DFT (r2SCAN) gives Ca<sub>3</sub>Co<sub>4</sub>P<sub>4</sub> (space group I-43m, cubic) an elastic tensor component C<sub>11</sub> of 239 GPa, an elastic tensor component C<sub>12</sub> of 67.1 GPa and an elastic tensor component C<sub>44</sub> of 68.3 GPa.